Simulation summary

According to DFT-r2SCAN, Co on Si's site in amorphous Si4O5N2 (mean over sites) (remark: the same calculation in HSE06 failed its lab check in oxides; a learned potential made the glass) has a (0/+) charge transition level above the VBM of -0.29 eV, a (−/0) charge transition level above the VBM of 0.79 eV and a (2−/−) charge transition level above the VBM of 2.89 eV.
At the DFT-HSE06 level, Tiᵢ in baddeleyite-type HfO₂ shows a (3+/4+) charge transition level above the VBM of 2.08 eV, a (3+/4+) charge transition level below the CBM of 3.63 eV, a (2+/3+) charge transition level above the VBM of 3.16 eV, a (2+/3+) charge transition level below the CBM of 2.56 eV, a (+/2+) charge transition level above the VBM of 4.06 eV and a (+/2+) charge transition level below the CBM of 1.66 eV.
At the r²SCAN with HSE06 band edges level, V_Ga in Ca₃Ga₂N₄ in C2/c, #15 (remark: further charges may be stable) shows a (3−/2−) charge transition level above the VBM of 1.08 eV and a (3−/2−) charge transition level below the CBM of 2.10 eV.
According to DFT-HSE06, Se vacancy in AgCuCdSiSe4 in I-4 has a (0/2+) charge transition level above the VBM of 0.35 eV and a (0/2+) charge transition level below the CBM of 1.02 eV.